Simulation summary

At the r²SCAN+rVV10 level, C12H12Cl2N4O4Pd [Cc] shows an effective electron mass in the b direction of 2.1 m0, a conduction-band effective mass along a of 3.0 m0 and an out-of-plane (⊥ ab) electron effective mass m* of 11 m0. According to DFT (r2SCAN), Cu4S6Ti3 [P21/m] has a shear modulus of elasticity of 38 GPa and an elastic modulus of 100 GPa.